Crystal	Space group	Functional	Shortest H–O distance [Å]	Shortest C–H distance [Å]	C–C nearest-neighbor distance [Å]	Shortest B–O distance [Å]
monoclinic C<sub>14</sub>H<sub>12</sub>B<sub>2</sub>O<sub>4</sub>	P2<sub>1</sub>/c, #14	r²SCAN+rVV10	0.97	1.08	1.21	1.37